Crystal, Symmetry, Theory, Calculated band gap [eV]
Au3Ga3SSe5, Cm, HISS, 0.00
RbAlS₂, "P4₂/m, No. 84", r2SCAN0, 4.96
FeAl₂B₂, "P4/mbm, No. 127", r²SCAN, 0.00
BaCo₂NbN₃, "Cm, No. 8", r²SCAN, 0.00